β1-AlCu3
functional: r²SCAN
remark: without LO-TO splitting
top zone-centre optical mode: 300 cm⁻¹

Zn3CdSe2Te2 [Pm, No. 6], (010) plane strained biaxially by -1.2%
functional: HSE06
remark: without LO-TO splitting
top zone-centre optical mode: 213 cm⁻¹